Crystal	Space group	Method	Result
rock-salt RbBr	Fm-3m	LDA	unit cell volume (8 atoms) 296.5 Å³
A15 V3Ir	-	rVV10	unit cell volume (8 atoms) 111.3 Å³; volume per atom 13.91 Å³
pirquitasite (Ag2ZnSnS4)	I-4, #82	GGA-PBEsol	unit cell volume (Z = 2) 356.4 Å³
HfGa2	Cmcm	r²SCAN	unit cell volume (Z = 4) 212.3 Å³
Rb2AgVS4	Fddd	GGA-PBE	unit cell volume (Z = 8) 1905 Å³
Ta2ZrCN2	Pm, #6	HSE06	unit cell volume (6 atoms) 73.02 Å³
AuInS2	Pna21	r²SCAN	unit cell volume (Z = 4) 398.0 Å³; volume per atom 24.87 Å³
SnCdTeSe	C2, #5	PET-OMAD-S (machine-learned potential)	unit cell volume (16 atoms) 425.6 Å³; volume per atom 26.60 Å³
CoGa3	P4_2/mnm, #136	r²SCAN	unit cell volume 245.1 Å³; number of formula units Z 4
cubic diamond (C)	-	SCAN	unit cell volume 44.82 Å³; number of atoms in the cell 8; volume per atom 5.603 Å³
In3AlPAs3	Pmm2	GGA-PBEsol	unit cell volume 208.4 Å³; number of formula units Z 1
FeSi2	Fm-3m, #225	MACE-MPA-0 (machine-learned potential)	unit cell volume 157.1 Å³; number of formula units Z 4
Cr2RuO6	P4_2/mnm, #136	GGA-PBE	unit cell volume (18 atoms) 179.8 Å³
cubic LaAlO3	-	PBE+D4	unit cell volume 54.17 Å³; number of formula units Z 1
CdZnSeTe	R3m, #160	GGA-PBEsol	unit cell volume (hexagonal axes, 12 atoms) 335.8 Å³; volume per atom 27.98 Å³
Mg2Sb	Fm-3m	r²SCAN	unit cell volume (Z = 4) 323.2 Å³
Pb6SiS8	F-43m	GGA-PBEsol	unit cell volume (60 atoms) 1969 Å³
BiGaGe7O18	P-1	r²SCAN	unit cell volume 530.3 Å³; number of atoms in the cell 54
Y3UBi4	Pm-3m, #221	GGA-PBEsol	unit cell volume (8 atoms) 243.1 Å³; volume per atom 30.39 Å³
Ni2ZrSn	Fm-3m, #225	RPBE	unit cell volume 257.9 Å³; number of atoms in the cell 16
LaRh2PdB	P4/mmm, #123	HSE06	unit cell volume (5 atoms) 77.97 Å³
GaAl2BAs4	P3m1, #156	r²SCAN-L	unit cell volume 165.3 Å³; number of formula units Z 1
YbAl2Si2	P-3m1	GGA-PBEsol	unit cell volume 97.45 Å³; number of formula units Z 1
Hg2Cd5S7	I-4m2	GGA-PBEsol	unit cell volume (Z = 2) 696.9 Å³
SrPd3In2	P6/mmm, #191	r²SCAN	unit cell volume (6 atoms) 126.8 Å³; volume per atom 21.14 Å³
YSc2N3	P-3m1, #164	r²SCAN	unit cell volume (6 atoms) 74.71 Å³; volume per atom 12.45 Å³
HfSi5C3Ge3	P3m1, #156	GGA-PBEsol	unit cell volume 177.2 Å³; number of atoms in the cell 12; volume per atom 14.77 Å³
Zr8Mo15TeO64	Cm	rev-vdW-DF2	unit cell volume (Z = 2) 2666 Å³; volume per atom 15.15 Å³
Ta2BTe2	P-3m1	r²SCAN+rVV10	unit cell volume 102.6 Å³; number of atoms in the cell 5
BBi	P63mc	r²SCAN+rVV10	unit cell volume 81.72 Å³; number of formula units Z 2
Y5PtAu2	Pbam	r²SCAN	unit cell volume 407.0 Å³; number of formula units Z 2; volume per atom 25.44 Å³
SrCo2V2O8	R-3, #148	PBE+U	unit cell volume (hexagonal axes) 493.7 Å³; number of formula units Z 3; volume per atom 12.66 Å³